DFT results

Q: What does r2SCAN+U give for K2Li3FeO4 (space group P21/c) (at 300 K)?
A: The lattice thermal conductivity κL of an individual 100 nm crystallite along the a axis is 1.8 W/(m K), the lattice thermal conductivity along the b axis within a single 100 nm grain is 1.5 W/(m K) and the grain-interior phonon thermal conductivity parallel to c at 100 nm grain size is 1.6 W/(m K).